Simulation summary

## Sc4Al3Ge in Pmm2
MACE-MPA-0 (machine-learned potential) results
cell volume (Z = 1): 163.4 Å³

## GeSi5 in C2/m
GFN1-xTB (tight binding) results
unit-cell volume: 537.8 Å³
number of atoms in the cell: 24

## Sc₃GaO in Pmmm
PBEsol results
unit cell volume: 81.74 Å³
number of formula units Z: 1

## Zr₂CdC in P6₃/mmc
SevenNet-0 (machine-learned potential) results
unit cell volume: 147.9 Å³
number of atoms in the cell: 8